Calculated properties

When CaLaZn10 [Pmmm] is calculated with r2SCAN meta-GGA, the volume-normalised absorption cross-section of a small spherical particle in water over 400–700 nm is 13 μm²/μm³ and the volume-normalised absorption cross-section of a small spherical particle in water over 700–1350 nm is 4.9 μm²/μm³.
When hexagonal Re(0001) on tetragonal Bi2OS2(001) is calculated with r2SCAN+rVV10, the shortest film–substrate distance is 2.37 Å and the interfacial dipole is 1.32 eV.
We ran r2SCAN meta-GGA on Ge2 Pt7 Sn1 [I4/mmm, no. 139] and found that its bulk resistivity times mean free path along the axis where the product is largest is 19.2 ×10⁻¹⁶ Ω m².
When Al2 La1 Sc1 Zn2 [P-3m1, no. 164] is calculated with r2SCAN meta-GGA, the spin polarisation at the Fermi level is -22 %.
We ran r2SCAN meta-GGA on Au1 Mg2 Pd4 Sb1 [R-3m, no. 166] and found that its DOS at EF with SOC is 0.36 per eV per atom.
When Nb1 Pd6 V1 [P4/mmm, no. 123] is calculated with r2SCAN meta-GGA (remark: metallic, and in good metals electrons carry most of the heat), the K/G is 2.14, the vl is 5.38 km/s, the S-wave velocity VS is 2.89 km/s, the average speed of sound is 3.22 km/s, the θ_Debye is 388 K and the glass limit of κ_lat is 1.0 W/(m K).
We ran r2SCAN meta-GGA on Mo1 Pt5 [Cmmm, no. 65] and found that its reflectance (λ = 450 nm) is 68 %, its reflectance (λ = 550 nm) is 69 %, its reflectance (λ = 633 nm) is 71 % and its reflectance (λ = 650 nm) is 71 %.
When Cs4Sr4AsPBi2 [I4mm] is calculated with r2SCAN meta-GGA, the mean clamped-ion dielectric constant is 5.751 and the n∞ (orientational average) is 2.398.
We ran HSE06 hybrid DFT on a (010)-oriented surface of As1 Ca1 Zn1 [C2/m, no. 12] (thickness t = 10.5 Å) and found that its specific surface energy is 0.65 J m⁻².
We ran r2SCAN meta-GGA on Mg2 Pd1 Pt2 Sc2 Zn1 [P-4m2, no. 115] and found that its absorptive part of the interband relative permittivity at 0.5 eV is 109, its absorptive part of the interband relative permittivity at 0.75 eV is 51, its absorptive part of the interband relative permittivity at 1 eV is 28, its absorptive part of the interband relative permittivity at 1.25 eV is 16, its absorptive part of the interband relative permittivity at 1.5 eV is 11 and its absorptive part of the interband relative permittivity at 2 eV is 6.2.
When Ba1 Sb2 Si1 [I-42d, no. 122] is calculated with HSE06+D3, the formation energy per atom is -0.51 eV/atom.
When C1 Ge5 [P21, no. 4] (+3% uniaxial deformation along [010]) is calculated with MS2, the mean density of states in a window of roughly ±0.4 eV centred on EF is 0.217 states/eV per atom.
We ran r2SCAN+rVV10 on Sb1 Sc5 Te4 [I4/m, no. 87] and found that its absorptive part of the interband relative permittivity at 3 eV is 7.6 and its absorptive part of the interband relative permittivity at 5 eV is 8.7.
We ran HSE06 hybrid DFT on Ca2 I1 O6 Tl1 [R3, no. 146] and found that its calculated bandgap energy is 3.88 eV.
When As4 B1 Ga2 In1 [P-4m2, no. 115] is calculated with r2SCAN meta-GGA, the cell volume per atom is 21.6 Å³ per atom.
We ran r2SCAN+rVV10 on K2 Te2 Zn1 [Ibam, no. 72] and found that its bulk modulus K is 21 GPa.
We ran r2SCAN+rVV10 on Br2 Cl4 Rb2 Rh1 [I4/mmm, no. 139] and found that its reflectance (λ = 450 nm) is 24 %, its reflectance (λ = 550 nm) is 16 %, its reflectance (λ = 633 nm) is 13 % and its reflectance (λ = 650 nm) is 13 %.
We ran r2SCAN+rVV10 on Ge1 S2 [P42/nmc, no. 137] (temp. 300 K) and found that its a-axis lattice thermal conductivity of a single 100 nm grain is 24 W/(m K), its κL along b in a single 100 nm grain is 24 W/(m K) and its lattice thermal conductivity along the c axis within a single 100 nm grain is 0.71 W/(m K).
When LaYbSn [I4/mmm] is calculated with r2SCAN meta-GGA, the N(EF) is 0.38 per eV per atom.
When Cu1 Ga4 Pd1 Sc2 [Amm2, no. 38] is calculated with r2SCAN meta-GGA, the bulk modulus K is 113 GPa.
When Co1 Hf1 [Cmcm, no. 63] is calculated with r2SCAN meta-GGA, the total magnetic moment per atom is 0.00 Bohr magnetons per atom.
We ran r2SCAN meta-GGA on a (110)-oriented surface of Ba1 Pt2 Sb2 [C2/m, no. 12] (Pt termination above BaPtSb) and found that its specific surface energy is 0.64 J m⁻².
When Mg3 Rb2 Te4 [Ibam, no. 72] is calculated with r2SCAN+rVV10, the formation energy per atom is -1.18 eV/atom.
We ran r2SCAN+U on Cr1 O12 P4 [C2/c, no. 15] and found that its average QTAIM atomic volume of Cr is 7.0 Å3, its average QTAIM atomic volume of P is 2.9 Å3 and its average QTAIM atomic volume of O is 16.1 Å3.